- orthorhombic SrAg2GaGe [#44]: r²SCAN energy above hull 49 meV/atom, cohesive energy 3.19 eV/atom, states at Fermi level 0.37 per eV per atom, unenhanced Sommerfeld coefficient 4.40 mJ/(mol K²), density 6.79 g/cm³
- monoclinic Zr2Ni6Si [#12]: r²SCAN energy above hull 19 meV/atom, cohesive energy 5.46 eV/atom, states at Fermi level 0.68 per eV per atom, unenhanced Sommerfeld coefficient 14.40 mJ/(mol K²), density 8.15 g/cm³
- tetragonal Ti4MoN4 [#87]: r²SCAN energy above hull 98 meV/atom, cohesive energy 6.46 eV/atom, states at Fermi level 0.29 per eV per atom, unenhanced Sommerfeld coefficient 6.03 mJ/(mol K²), density 6.10 g/cm³
- hexagonal ScCu2In [#194]: r²SCAN energy above hull 73 meV/atom, cohesive energy 3.85 eV/atom, states at Fermi level 0.35 per eV per atom, unenhanced Sommerfeld coefficient 3.28 mJ/(mol K²), density 7.17 g/cm³